Simulation summary

DFT (PBE) predicts that ZnMg3O4 in #166 has a unit cell volume (hexagonal axes) of 237.2 Å³, a number of formula units Z of 3 and a volume per atom of 9.883 Å³. r2SCAN meta-GGA gives Fe2Pd3Ge3 in P63/mcm a volume of the unit cell of 225.0 Å³ and a number of formula units Z of 2.